DFT results

* Mn6IrPt (P-6m2): DFT (PBE) unit-cell volume 94.86 Å³, number of formula units Z 1
* Gd$_2$W$_2$O$_9$ (P$\bar{1}$): DFT (r2SCAN) unit-cell volume (26 atoms) 327.9 Å³
* Fr$_2$KRuF$_6$ (Fm$\bar{3}$m): DFT (r2SCAN) unit-cell volume (40 atoms) 776.0 Å³
* WPd$_7$ (I4/mmm): DFT (PBEsol) unit-cell volume 233.3 Å³, number of atoms in the cell 16
* Mg$_2$HgZn$_3$Se$_6$ (P3m1): SevenNet-l3i5 (machine-learned potential) unit-cell volume (Z = 1) 311.3 Å³
* WTaSi$_2$ (Pmc2$_1$): DFT (PBEsol) unit-cell volume (Z = 2) 116.8 Å³, volume per atom 14.60 Å³
* Ta4Mo3 (P6/mmm): AM05 unit-cell volume (Z = 1) 119.5 Å³
* Ba2Sr4PbFe4O10Br6 (P-4m2): r²SCAN+U unit-cell volume 542.7 Å³, number of atoms in the cell 27, volume per atom 20.10 Å³
* Ti$_3$CuAl$_2$ (Pm): DFT (r2SCAN) unit-cell volume 93.61 Å³, number of atoms in the cell 6
* AuNCO (Cmcm): r²SCAN+D3(BJ) unit-cell volume 244.0 Å³, number of formula units Z 4
* MgNiFeSnSe$_4$ (Pmm2): HSE06+D3 unit-cell volume (Z = 1) 174.6 Å³
* ordered SrZn$_{0.5}$Cd$_{1.5}$SnSi (C2): HISS unit-cell volume (20 atoms) 488.5 Å³, volume per atom 24.42 Å³
* TiTa$_2$W$_5$ (I4/mmm): DFT (r2SCAN) unit-cell volume 261.0 Å³, number of formula units Z 2
* Hg2SO4 (P2/c): HSE06+D3 unit-cell volume 235.2 Å³, number of atoms in the cell 14, volume per atom 16.80 Å³
* Cu$_8$In$_4$Al$_4$Te$_{15}$S (P1): DFT (r2SCAN) unit-cell volume 902.1 Å³, number of formula units Z 1
* BiInO$_3$ (R32): SevenNet-0 (machine-learned potential) unit-cell volume (hexagonal axes) 453.0 Å³, number of formula units Z 6, volume per atom 15.10 Å³